## NbAg₃O₄ (Pmn2₁)
DFT-r2SCAN results
volume of the unit cell: 260.8 Å³
number of atoms in the cell: 16

## BaSb₂ (C2/m)
DFT-PBE results
volume of the unit cell: 222.6 Å³
number of formula units Z: 2
volume per atom: 37.10 Å³

## Th₂Si (I4/mcm)
DFT-r2SCAN results
volume of the unit cell (12 atoms): 327.1 Å³

## Sn₈PbIn₁₆Zn₆MnSb₃₂ (P4̄2m)
r2SCAN+rVV10 results
volume of the unit cell: 2145 Å³
number of atoms in the cell: 64